Computed values

r2SCAN gives silicon yttrium aluminum oxynitride glass (Si<sub>0.7</sub>Y<sub>0.25</sub>Al<sub>0.05</sub>O<sub>1.212</sub>N<sub>0.426</sub>) (remark: a learned potential made the glass) an energy of formation of -2.602 eV per atom. HSE06 predicts that Ta<sub>2</sub>ZrNbN<sub>4</sub> (Pmm2) (lattice parameters set to HfZrTa<sub>2</sub>N<sub>4</sub> values) has a density of states within about 0.2 eV of the Fermi energy of 0.267 states/eV per atom.